Formula; Space group; Method; Remark; Result
Br2KTl; #123; r2SCAN+rVV10; -; "hole mass (in the ab plane) 0.41 m_e; hole mass (along c) 0.40 m_e"
Cl2NpS2; #12; r2SCAN+rVV10 shifted to the HSE06 gap; -; "refractive index at 589 nm (at 20° from c) 2.34; refractive index at 589 nm (at 42° from b) 2.53; refractive index at 589 nm (at 53° from b) 2.91"
AsNaP2S6; #1; DD-r2SCANH with spin-orbit coupling; -; calculated band gap 2.9 eV
BaMnSbSe4; Pnma; DFT-r2SCAN; -; "density 5.15 g/cm³; energy above competing phases 73 meV/atom; cohesive energy 3.59 eV/atom"
ScHfLuTi5; Amm2; DFT-PBEsol; -; formation energy 0.1 eV per atom
Mg3NY3; #227; DFT-r2SCAN; -; "shear modulus 41.6 GPa; Young's modulus 103 GPa; Poisson ratio 0.23; density 3.73 g/cm³; hydrostatic bulk modulus 63.9 GPa; universal anisotropy index 0.18"
CeHgSe3Tl; #63; r2SCAN+rVV10; -; "nearest neighbours (Hg–Se) 2.61 Å; nearest neighbours (Ce–Se) 2.99 Å; nearest neighbours (Tl–Se) 3.27 Å"
C2GaSbV4; #187; DFT-r2SCAN; -; "interband ε2 (3 eV) 13; interband ε2 (5 eV) 13"
Cu6NiPt5; #71; DFT-r2SCAN; -; "states at Fermi level with spin-orbit coupling 0.73 per eV per atom; cohesive energy with spin-orbit coupling 4.58 eV/atom"
Cl7Mo2N; #2; r2SCAN+U+rVV10; -; "effective density of valence states at 300 K 3.7e+20 per cm³; distance to the next valence band of its spin 0.00 eV; distance to the valence top of the other spin 0.81 eV"
BaGaIn4Mg2; #166; DFT-r2SCAN; -; "quadrupole coupling size (Mg) 1.64 MHz; highest NQR line (Mg) 0.493 MHz; field gradient Vzz (Ga) -8.40 ×10²¹ V/m²; field gradient's asymmetry (Ga) 0.00; quadrupole coupling size (Ga) 34.7 MHz; highest NQR line (Ga) 17.4 MHz"
SeTeV; #10; rVV10; doubtful: the cell and its end members may not have kept one structure; energy of mixing from VTe2 and VSe2 in the P-3m1 structure 2.711 meV/atom